* TiInCdF6 (P1, no. 1): r²SCAN+U volume 18.9 Å³/atom
* ScTi3Ir4 (P4/mmm): r²SCAN colour CIELAB (L*) 79, colour CIELAB (a*) 0.00, colour CIELAB (b*) 1, colour CIELAB (C*) 1
* GaBi3Te6 (Cmc21, no. 36): r²SCAN+rVV10 theoretical least direct gap with spin-orbit coupling 0.40 eV
* Tl3KCs2I6 (Cm, no. 8): MACE-MPA-0 (machine-learned potential) volume 50.5 Å³/atom
* CrHfSb4 (Cm, no. 8), 121Sb Mössbauer spectrum: r²SCAN mean isomer shift against InSb -0.96 mm/s
* ZnIrTiMg (F-43m, no. 216): optPBE-vdW density of states within about 0.2 eV of the Fermi level 0.791 states/eV per atom, mean Fermi velocity 3.112 10⁵ m/s
* Al2SeO6 (P42/mnm, no. 136), temperature: 300, grain: 20, mass of: Se, mass: 27.0: Boltzmann equation in r²SCAN, with Se's mass set to 27 share of the lattice thermal conductivity that is tunnelling between modes at 300 K by the Boltzmann equation in r2SCAN, with one element's mass changed 1.41 %, share of the heat-carrying phonons' scattering that is by four-phonon collisions at 300 K by the Boltzmann equation in r2SCAN, with one element's mass changed 2.6 %, free path beyond which half of the heat is carried at 300 K by the Boltzmann equation in r2SCAN, with one element's mass changed 57.4 nm, lattice thermal conductivity along a at 300 K by the Boltzmann equation in r2SCAN, with one element's mass changed 43.47 W/(m K), lattice thermal conductivity along b at 300 K by the Boltzmann equation in r2SCAN, with one element's mass changed 43.47 W/(m K), lattice thermal conductivity along c at 300 K by the Boltzmann equation in r2SCAN, with one element's mass changed 56.69 W/(m K)
* Pd4Mg7Ca3 (C2/m, no. 12): r²SCAN plasma frequency 4.34 eV, rms Fermi velocity 6.13 ×10⁵ m/s, resistivity times mean free path 17.4 ×10⁻¹⁶ Ω m², lowest plasma frequency 3.92 eV, highest plasma frequency 4.84 eV, resistivity times mean free path along best axis 14.3 ×10⁻¹⁶ Ω m²